First-principles data

compound & symmetry & functional & maximum integrated spin magnetization within an atomic sphere [μB] \\
\hline
NbVCu2Ge4 & P4mm & DFT-r2SCAN & 0.25 \\